Simulation summary

BaLa5Ga3 (P63/mcm) / r2SCAN meta-GGA / conventional cell volume: 538.6 Å³ / number of atoms in the cell: 18 / volume per atom: 29.92 Å³
Bi4P3Se (Pm) / r2SCAN meta-GGA / unit cell volume (Z = 1): 213.5 Å³ / volume per atom: 26.69 Å³
trigonal Mo₄S₆SeTe (P3m1) / PBE+D3(BJ) / volume of the conventional unit cell (12 atoms): 219.6 Å³
trigonal Zn₃SiS (P3m1) / MACE-MPA-0 (machine-learned potential) / volume of the unit cell: 98.76 Å³ / number of atoms in the cell: 5 / volume per atom: 19.75 Å³
LuLa3O (Pm-3m) / MACE-MPA-0 (machine-learned potential) / cell volume (Z = 1): 138.4 Å³
NpAsTe (P4/nmm) / DFT-LDA / unit cell volume: 139.4 Å³ / number of formula units Z: 2
Cu2ZnSiSe4 (I-42m) / PET-OMAD-S (machine-learned potential) / unit cell volume (Z = 2): 331.7 Å³
tetragonal TiVCN (P4mm) / MACE-MPA-0 (machine-learned potential) / conventional cell volume (8 atoms): 75.07 Å³
tetragonal RbK₄CuO₂Te (P4/mmm) / r2SCAN meta-GGA / cell volume (Z = 1): 265.8 Å³
Al2SbAs (I-42d) / r2SCAN meta-GGA / volume of the unit cell: 415.5 Å³ / number of atoms in the cell: 16
beta-pearl ash / MACE-MPA-0 (machine-learned potential) / unit cell volume (Z = 4): 401.3 Å³
fergusonite LaNbO4 (C2/c) / r2SCANh / conventional cell volume (Z = 4): 333.6 Å³ / volume per atom: 13.90 Å³
cubic indium metal (In) (Pm3̄m) / PET-MAD-S 1.6 (machine-learned potential) / conventional cell volume: 27.65 Å³ / number of atoms in the cell: 1 / volume per atom: 27.65 Å³
Y2PdAl3 (P63/mmc) / r2SCAN meta-GGA / cell volume: 234.4 Å³ / number of atoms in the cell: 12
rhombohedral La₃O₄ (lanthanum oxide) (R3̄m) / r2SCAN meta-GGA / cell volume V (hexagonal axes, 21 atoms): 421.3 Å³
tetragonal MnPdNiGa intermetallic (I4̄m2) / r2SCAN+rVV10 / conventional cell volume (8 atoms): 105.3 Å³ / volume per atom: 13.16 Å³
orthorhombic SnGe₄Se₅ (Immm) / DFT (PBEsol) / unit cell volume: 450.1 Å³ / number of formula units Z: 2
rhombohedral Li₂Ni₃PdGe₂ (lithium nickel palladium germanide) (R3m) / r2SCAN meta-GGA / unit cell volume (hexagonal axes, Z = 3): 282.5 Å³
trigonal SrCd₂F₆ (strontium cadmium fluoride) (P3̄1m) / SOGGA / unit cell volume: 149.2 Å³ / number of atoms in the cell: 9
rhombohedral SrGeH₆ (R3̄m) / revM06 / volume of the conventional unit cell (hexagonal axes, 24 atoms): 254.9 Å³
hexagonal LiAuSn intermetallic (P6₃/mmc) / r2SCAN+rVV10 / conventional cell volume: 114.7 Å³ / number of atoms in the cell: 6 / volume per atom: 19.12 Å³
monoclinic PtV₂Se₆ (platinum vanadium selenide) (C2/m) / r2SCAN+D3(BJ) / unit-cell volume (18 atoms): 372.1 Å³
LiNbPt2 (P4/mmm) / MACE-MPA-0 (machine-learned potential) / unit cell volume (Z = 1): 59.39 Å³
rhombohedral ordered Cd₀.₅Zn₀.₅Te (R3m) / DFT (PBEsol) / volume of the unit cell (hexagonal axes, 12 atoms): 372.7 Å³ / volume per atom: 31.06 Å³
triclinic SrWN₃ (strontium tungsten nitride) (P1) / r2SCAN meta-GGA / conventional cell volume (Z = 2): 143.6 Å³
monoclinic In₈Te₁₂S₃ (C2/c) / r2SCAN+rVV10 / unit cell volume (92 atoms): 2973 Å³
hexagonal SrAuBi intermetallic (P6̄m2) / PET-OMat-S (machine-learned potential) / unit cell volume: 93.91 Å³ / number of atoms in the cell: 3
cubic Ga₄As₃N (Pm3̄m) / PET-OMat-S (machine-learned potential) / conventional cell volume: 140.0 Å³ / number of formula units Z: 1 / volume per atom: 17.50 Å³
trigonal MgLaIr₂Ge₂ (magnesium lanthanum iridium germanide) (P3̄m1) / SevenNet-l3i5 (machine-learned potential) / volume of the conventional unit cell (6 atoms): 112.2 Å³
monoclinic CrVF₇ (chromium vanadium fluoride) (C2) / r2SCAN+U+rVV10 / cell volume V: 416.5 Å³ / number of atoms in the cell: 36
cubic germanium monoselenide / r2SCAN meta-GGA / unit cell volume (Z = 4): 176.3 Å³
hexagonal IrRhCu₆ intermetallic (P6̄m2) / r2SCAN meta-GGA / unit cell volume (8 atoms): 97.51 Å³